DFT results

compound, symmetry, theory, result
In5P4As, R3m, PET-OMat-S (machine-learned potential), "C44 26.47 GPa; ν_H 0.273; hardness (Vickers, empirical estimate) 4.501 GPa; polycrystalline P-wave velocity 4.489 km/s; transverse elastic wave velocity in the polycrystal 2.507 km/s; θ_D from the mean sound velocity 276.8 K"
Ba7BiSe5, Cmcm, r2SCAN+rVV10, ratio of bulk modulus to shear modulus 1.83; longitudinal wave speed c_L 3.36 km/s; S-wave velocity V_S 1.89 km/s; average sound velocity 2.10 km/s; Debye temperature (Θ_D) 185 K; amorphous limit of the lattice thermal conductivity 0.35 W m⁻¹ K⁻¹